We ran r²SCAN+rVV10 on BeCdSn2As4 (#121) (calculated at 600 K) and found that its intragrain lattice thermal conductivity along a for a grain size of 100 nm is 3.5 W/m-K, its intragrain lattice thermal conductivity along b for a grain size of 100 nm is 3.5 W/m-K and its c-axis lattice thermal conductivity of a single 100 nm grain is 2.2 W/m-K.